When Sn4Se3SC4N4F4 (space group Pm) is calculated with HSE06, the calculated smallest valence-to-conduction band gap at the same k-point is 3.595 eV. When NiF2 (P42/mnm) is measured, the band gap is 9.0 eV. When PdF2-type NiF$_2$ (space group Pa$\bar{3}$) (uudd state) is calculated with PBEsol+SOC, the calculated smallest valence-to-conduction band gap at the same k-point is 1.161 eV.